DFT results

r2SCAN meta-GGA run on zinc-blende beryllium telluride(100), terminated by half a layer of Be over Te, from the bulk band edges finished: surface ionization energy = 5.20 eV